Na2Ga3 [I4/mmm] by PET-MAD-S 1.6 (machine-learned potential) -> volume of the conventional unit cell (20 atoms) 460.3 Å³